BaSrNCl (space group R3m), neutral Sr vacancy, 28-atom cell by PBEsol -> theoretical maximum gap around the Fermi energy 1.723 eV, theoretical energy of the lowest unoccupied state relative to the highest occupied state 0.096 eV
monoclinic AgPtF6 (space group C2/c) by r2SCAN (remark: has imaginary modes; without LO-TO splitting) -> highest-frequency Γ mode without LO–TO splitting 590 1/cm